DFT results

With vdW-DF3-opt1, we obtain for Nb3TiC2P2 (space group P3m1) a volume of the unit cell (Z = 1) of 105.5 Å³.